r²SCAN+U run on Ba2VO(PO4)2 in C2/c, monoclinic finished: Curie–Weiss temperature = 1.6 K